Calculated properties

Within derived from HSE06, and from the study of doping limits (r²SCAN+rVV10, against HSE06's band edges), Mg2GeSe4 [I-4] is found to have a span between the two doping limits of 1.60 eV.
Si2BAs [I-42d] was studied in derived from HSE06, and from the study of doping limits (r²SCAN, against HSE06's band edges), where its span between the two doping limits equals 1.05 eV.